compound	space group	theory	remark	result
TiCo2Zn	Fm-3m	r²SCAN	-	ħω_p (intraband, unscreened) 3.57 eV; first (lowest) plasmon energy 15.53 eV; solar-weighted absorptance of an optically thick sample 44 %; luminous transmittance of a 10 nm thick film 19 %; mean imaginary dielectric constant ε₂ due to interband transitions at wavelengths of 800 to 2500 nm 28
Cu2O4Y	C2/c, No. 15	r2SCAN+U	-	volumetric mass density 6.11 g/cm3; energy relative to competing phases -43 meV atom⁻¹
AgHf4In3	I4/mmm, No. 139	r²SCAN	metallic, and in good metals electrons carry most of the heat	Pugh's ratio B/G 2.22; longitudinal wave velocity 3.89 km s⁻¹; sound velocity vT (shear mode) 2.07 km s⁻¹; vm 2.31 km s⁻¹; Debye characteristic temperature 250 K; κ_min 0.59 W/mK
Ca4GeP4	P42/nmc	r2SCAN + SOC	The undoped crystal's own electrons and holes change the coefficient by 10 μV/K or more up to 10¹⁹ per cm³ at 600 K and up to 10²⁰ at 900 K, and the second set's often at heavier doping and lower temperature too. Those values, of which some even have their sign reversed, hang on the gap, and on giving electrons and holes the same relaxation time. r2SCAN usually makes a gap too narrow. HSE06 gives these bands a gap of 0.79 eV	undoped electrical conductivity over relaxation time at 300 K 0.00067 ×10¹⁸ per Ω m s; undoped electrical conductivity over relaxation time at 600 K 0.10 ×10¹⁸ per Ω m s; undoped electrical conductivity over relaxation time at 900 K 0.70 ×10¹⁸ per Ω m s